CsCuS [Cmcm] (element: Cu) was studied in r2SCAN, harmonic, where its r2SCAN ratio of the top to the bottom of the first phonon gap (1 if gapless) equals 1.49, its r2SCAN-calculated energy of zero-point motion equals 25.4 meV per atom, its S<sub>vib</sub>(298 K, r2SCAN) equals 134.1 J/(mol K), its centroid of the Cu-projected phonon DOS calculated with r2SCAN equals 145 cm-1, its copper mean force constant ⟨F⟩ calculated with r2SCAN equals 127 N/m and its r2SCAN rms vibrational amplitude of Cu per Cartesian direction at 0 K equals 0.0546 Å.
RuNiSb<sub>2</sub> [P2<sub>1</sub>/m, No. 11] (element: Sb) was studied in r2SCAN+rVV10, harmonic, where its r2SCAN ratio of the top to the bottom of the first phonon gap (1 if gapless) equals 1, its r2SCAN-calculated energy of zero-point motion equals 28.9 meV per atom, its S<sub>vib</sub>(298 K, r2SCAN) equals 138.0 J/(mol K), its centroid of the Sb-projected phonon DOS calculated with r2SCAN equals 145 cm-1, its antimony mean force constant ⟨F⟩ calculated with r2SCAN equals 169 N/m and its r2SCAN rms vibrational amplitude of Sb per Cartesian direction at 0 K equals 0.0334 Å.
Within harmonic phonons (r2SCAN, with PBE+U's Born charges), PuMgO<sub>4</sub> [Cmmm, No. 65] is found to have a r2SCAN ratio of the top to the bottom of the first phonon gap (1 if gapless) of 1, a max. phonon freq. (r2SCAN) of 771 cm-1, a minimum optical phonon frequency at q = 0 (r2SCAN, imaginary given as negative) of 119 cm-1 and an isochoric heat capacity at 298 K from r2SCAN harmonic lattice dynamics of 117.6 J/(mol K).
YTlTe<sub>2</sub> [R3m, No. 160] (element: Tl) was studied in r2SCAN+rVV10, harmonic, where its r2SCAN ratio of the top to the bottom of the first phonon gap (1 if gapless) equals 1, its r2SCAN-calculated energy of zero-point motion equals 16.5 meV per atom, its S<sub>vib</sub>(298 K, r2SCAN) equals 199.2 J/(mol K), its isochoric heat capacity at 298 K from r2SCAN harmonic lattice dynamics equals 98.0 J/(mol K), its centroid of the Tl-projected phonon DOS calculated with r2SCAN equals 41 cm-1 and its r2SCAN+vdW rms vibrational amplitude of Tl per Cartesian direction at 298 K equals 0.160 Å.
IrSbP [P2<sub>1</sub>/c, No. 14] (element: Sb) was studied in r2SCAN, harmonic, where its r2SCAN ratio of the top to the bottom of the first phonon gap (1 if gapless) equals 1.34, its r2SCAN-calculated energy of zero-point motion equals 41.9 meV per atom, its S<sub>vib</sub>(298 K, r2SCAN) equals 82.2 J/(mol K), its centroid of the Sb-projected phonon DOS calculated with r2SCAN equals 165 cm-1, its antimony mean force constant ⟨F⟩ calculated with r2SCAN equals 216 N/m and its r2SCAN rms vibrational amplitude of Sb per Cartesian direction at 0 K equals 0.0306 Å.
CsIO4 [I41/a] was studied in r2SCAN, harmonic, where its r2SCAN ratio of the top to the bottom of the first phonon gap (1 if gapless) equals 2.02, its r2SCAN-calculated energy of zero-point motion equals 56.8 meV per atom and its S<sub>vib</sub>(298 K, r2SCAN) equals 194.4 J/(mol K). In the lab, CsIO4 (Pnma) shows a standard entropy of 184 J/(mol K).
LuScRh2 [Fm-3m] was studied in r2SCAN, harmonic, where its r2SCAN ratio of the top to the bottom of the first phonon gap (1 if gapless) equals 1.26, its r2SCAN-calculated energy of zero-point motion equals 27.3 meV per atom and its S<sub>vib</sub>(298 K, r2SCAN) equals 143.2 J/(mol K).
Within r2SCAN, harmonic, AgI (silver iodide) [Fm-3m, No. 225] (element: Ag) is found to have a r2SCAN ratio of the top to the bottom of the first phonon gap (1 if gapless) of 1, a r2SCAN-calculated energy of zero-point motion of 11.3 meV per atom, a S<sub>vib</sub>(298 K, r2SCAN) of 115.6 J/(mol K), an isochoric heat capacity at 298 K from r2SCAN harmonic lattice dynamics of 49.4 J/(mol K), a centroid of the Ag-projected phonon DOS calculated with r2SCAN of 54 cm-1 and a r2SCAN rms vibrational amplitude of Ag per Cartesian direction at 298 K of 0.186 Å. In the lab, AgI (iodyrite, P63mc) shows a standard entropy of 27.6 cal/(mol K) (298.15 K). In the lab, AgI (phase not stated) shows a heat capacity of 56.82 J/(mol K) (298 K).